First-principles data

Q: What does GGA-PBEsol give for cubic Sc4Cu3Ag in #229?
A: The formation energy from the elements is -0.25 eV/atom.

Q: What does r²SCAN give for orthorhombic Y2ZnGa3 in #69?
A: The formation energy from the elements is -0.70 eV/atom.

Q: What does r²SCAN give for Ce2C2Cl in C2/c?
A: The formation energy from the elements is -1.13 eV/atom.

Q: What does LDA give for Co4FeRu3 in Im-3m (remark: doubtful)?
A: The formation energy from the elements is 0.35 eV/atom.

Q: What does r²SCAN give for rhombohedral Y3Pd2Ga7 in #166?
A: The formation energy from the elements is -0.72 eV/atom.

Task: estimate the LDA result for orthorhombic neodymium gallate.
Answer: formation energy from the elements -3.00 eV/atom

Task: estimate the optB88-vdW result for orthorhombic BaMn2PbGe in #63 (remark: not the ground state; doubtful: it includes the strain energy of another functional's geometry).
Answer: formation energy from the elements -0.08 eV/atom

Task: estimate the r²SCAN result for PdPt8 in I4/mmm.
Answer: formation energy from the elements -0.01 eV/atom